We ran r2SCAN+rVV10 on Ba3Mg2As4 in No. 12 (absolute temperature 300 K) and found that its lattice thermal conductivity along the a axis within a single 100 nm grain is 1.4 W/m·K, its b-axis lattice thermal conductivity of a single 100 nm grain is 2.4 W/m·K and its c-axis lattice thermal conductivity of a single 100 nm grain is 1.2 W/m·K.

When BiNi2BP2O10 in No. 11 (absolute temperature 300 K) is calculated with r2SCAN+U, the lattice thermal conductivity along the a axis within a single 100 nm grain is 2.1 W/m·K, the b-axis lattice thermal conductivity of a single 100 nm grain is 2.0 W/m·K and the c-axis lattice thermal conductivity of a single 100 nm grain is 2.4 W/m·K.

We ran DFT-r2SCAN on CaMg3O4 in No. 65 (absolute temperature 300 K) and found that its lattice thermal conductivity along the a axis within a single 100 nm grain is 9.7 W/m·K, its b-axis lattice thermal conductivity of a single 100 nm grain is 9.6 W/m·K and its c-axis lattice thermal conductivity of a single 100 nm grain is 11 W/m·K.

We ran DFT-r2SCAN on monoclinic CuNb2O6 in P21/c (at 300 K) and found that its lattice thermal conductivity along the a axis within a single 100 nm grain is 4.4 W/m·K, its b-axis lattice thermal conductivity of a single 100 nm grain is 2.2 W/m·K and its c-axis lattice thermal conductivity of a single 100 nm grain is 2.7 W/m·K.